Calculated properties

Q: What does r2SCAN give for tungsten hafnium vanadium oxide (WHfVO$_6$) [P312] (remark: not the ground state)?
A: The bulk modulus is 231 GPa.